{"compound": "TiAl3-type TaPd3", "method": "EAM (force field)", "unit cell volume (Z = 2) [Å³]": 125.9}
{"compound": "Co4Nb4Ge7", "space_group": "I4/mmm", "method": "PBE", "unit cell volume (60 atoms) [Å³]": 864.0}
{"compound": "Co4Mn3Fe", "space_group": "Im-3m", "method": "SevenNet-l3i5 (machine-learned potential)", "unit cell volume [Å³]": 171.8, "number of atoms in the cell": 16}
{"compound": "Cr4 Ir1 Rh3", "space_group": "I4/mmm", "method": "MS-PBEl", "unit cell volume [Å³]": 201.2, "number of atoms in the cell": 16, "volume per atom [Å³]": 12.57}
{"compound": "Cd1 Se1 Sn1 Te1", "space_group": "I-4m2", "method": "MACE-MPA-0 (machine-learned potential)", "unit cell volume [Å³]": 451.1, "number of atoms in the cell": 16, "volume per atom [Å³]": 28.20}
{"compound": "Na3VSb2Cl2", "space_group": "Fmm2", "method": "PET-OMat-S (machine-learned potential)", "unit cell volume (32 atoms) [Å³]": 865.9}
{"compound": "NpB12", "space_group": "Fm-3m", "method": "r2SCAN", "unit cell volume (52 atoms) [Å³]": 419.1}
{"compound": "Al2 Ir1 Rh1", "space_group": "P4/mmm", "method": "PET-OMat-S (machine-learned potential)", "unit cell volume [Å³]": 54.38, "number of formula units Z": 1}
{"compound": "Zn3Hg3Se5Te", "space_group": "P3m1", "method": "PBEsol", "unit cell volume [Å³]": 316.5, "number of atoms in the cell": 12}
{"compound": "Hf4 In1 N2 S1", "space_group": "P-6m2", "method": "r2SCAN", "unit cell volume (Z = 1) [Å³]": 124.2}
{"compound": "Cd1 O6 Sn2 Zn1", "space_group": "R3", "method": "PBE", "unit cell volume (hexagonal axes, 30 atoms) [Å³]": 387.8, "volume per atom [Å³]": 12.93}
{"compound": "B11 TiAg", "space_group": "P4/nmm", "method": "EAM (force field)", "unit cell volume (Z = 2) [Å³]": 70.80}
{"compound": "Au2 Ba1 Mg1 Zn2", "space_group": "C2/m", "method": "r2SCAN", "unit cell volume [Å³]": 270.3, "number of atoms in the cell": 12}
{"compound": "C5H6N2S5", "space_group": "P-1", "method": "r²SCAN+D3(BJ)", "unit cell volume [Å³]": 500.8, "number of atoms in the cell": 36}
{"compound": "Sc2Ga", "space_group": "P63/mmc", "method": "r2SCAN", "unit cell volume [Å³]": 122.3, "number of formula units Z": 2}
{"compound": "C1 Nb2 O1", "space_group": "P-6m2", "method": "CHGNet 0.3.0 (machine-learned potential)", "unit cell volume (Z = 1) [Å³]": 47.89}